First-principles data

r2SCAN+rVV10 predicts that cubic CaK2GeCl6 (No. 225) has a unit cell volume (Z = 4) of 1166 Å³.

PET-OMat-S (machine-learned potential) predicts that MnAl (Pmma) has a unit-cell volume of 159.5 Å³ and a number of atoms in the cell of 12.

optB88-vdW gives rhombohedral Ga2NAs (No. 160) a cell volume (hexagonal axes) of 208.2 Å³ and a number of formula units Z of 3.

PBEsol gives In2Ge2O7 (P43212) a unit-cell volume of 533.8 Å³ and a number of atoms in the cell of 44.

r²SCAN predicts that tetragonal VGeP (No. 107) has a unit cell volume (Z = 2) of 80.40 Å³ and a volume per atom of 13.40 Å³.

r2SCAN+rVV10 gives orthorhombic AlMgCuTe3 (No. 16) a unit cell volume (48 atoms) of 1392 Å³.

HSE06 predicts that monoclinic CdCu2GeTe3S (No. 8) has a cell volume V (16 atoms) of 423.4 Å³ and a volume per atom of 26.46 Å³.

r²SCAN predicts that Sc3TiIr4 (P4/mmm) has a unit cell volume of 129.8 Å³, a number of atoms in the cell of 8 and a volume per atom of 16.22 Å³.

r²SCAN predicts that Dy3Ni6Si2 (Im-3m) has a unit cell volume (Z = 4) of 658.2 Å³.

SevenNet-0 (machine-learned potential) gives rock-salt VH (No. 225) a unit cell volume (8 atoms) of 61.38 Å³ and a volume per atom of 7.672 Å³.

r2SCAN+rVV10 gives orthorhombic AlWO4 (No. 65) a cell volume V of 118.1 Å³, a number of atoms in the cell of 12 and a volume per atom of 9.838 Å³.

PET-OMAD-S (machine-learned potential) gives tetragonal Cu4KS3 (No. 123) a volume of the unit cell (8 atoms) of 134.1 Å³.

HSE06 gives trigonal MnNaRb2H6 (No. 164) a volume of the conventional unit cell of 177.3 Å³, a number of formula units Z of 1 and a volume per atom of 17.73 Å³.

HSE06 predicts that orthorhombic AlZr5HfSb2 (No. 38) has a conventional cell volume (18 atoms) of 395.0 Å³.

HSE06 predicts that Al2B2SbAs3 (Cm) has a volume of the conventional unit cell of 308.7 Å³ and a number of formula units Z of 2.

PBEsol predicts that orthorhombic SnSi3 (No. 31) has a volume of the conventional unit cell of 185.4 Å³ and a number of formula units Z of 2.

HSEsol predicts that orthorhombic Hg3Cd2S3Se2 (No. 44) has a cell volume of 522.9 Å³, a number of formula units Z of 2 and a volume per atom of 26.14 Å³.

PBEsol predicts that rhombohedral Zn3Mg2STe4 (No. 160) has a unit-cell volume (hexagonal axes, 30 atoms) of 844.1 Å³.

PBEsol gives HgMg2ZnTe4 (Pmm2) a cell volume (8 atoms) of 257.1 Å³.

optB86b-vdW gives orthorhombic Al4WMo (No. 65) a unit cell volume (12 atoms) of 183.7 Å³.

PBEsol predicts that tetragonal TiHfN2 (No. 141) has a cell volume V of 167.4 Å³ and a number of formula units Z of 4.

r²SCAN predicts that hexagonal Zr2Cu3KO6 (No. 193) has a cell volume (Z = 2) of 358.1 Å³ and a volume per atom of 14.92 Å³.

LDA predicts that orthorhombic Ga4PAs3 (No. 38) has a volume of the unit cell (16 atoms) of 344.9 Å³.

GFN1-xTB (tight binding) gives orthorhombic SiC (No. 44) (remark: doubtful: it relaxed to a cell whose proportions differ from the given one's by over 8%) a cell volume V (Z = 10) of 227.6 Å³ and a volume per atom of 11.38 Å³.

PBEsol predicts that hexagonal RuLi3 (No. 194) has a volume of the conventional unit cell of 106.0 Å³, a number of atoms in the cell of 8 and a volume per atom of 13.24 Å³.

r²SCAN gives hexagonal Au2Mg3Sr (No. 191) a cell volume of 416.9 Å³, a number of formula units Z of 3 and a volume per atom of 23.16 Å³.

r²SCAN predicts that cubic Na4MgC3N6 (No. 229) has a unit cell volume (Z = 2) of 327.0 Å³.

PBE gives trigonal Co8TiNb2Ta (No. 156) a cell volume V of 150.7 Å³ and a number of atoms in the cell of 12.

PBE predicts that cubic CdRhSm2 (No. 225) has a unit cell volume of 388.8 Å³, a number of atoms in the cell of 16 and a volume per atom of 24.30 Å³.

PBE predicts that tetragonal SnTiHf2O8 (No. 111) has a cell volume of 131.9 Å³, a number of formula units Z of 1 and a volume per atom of 10.99 Å³.

PET-OMat-S (machine-learned potential) predicts that cubic Rh2CoS4 (No. 227) has a unit-cell volume of 901.1 Å³ and a number of formula units Z of 8.

PBEsol predicts that orthorhombic Bi4Au4O4Se3S (No. 44) has a conventional cell volume of 602.7 Å³, a number of atoms in the cell of 32 and a volume per atom of 18.83 Å³.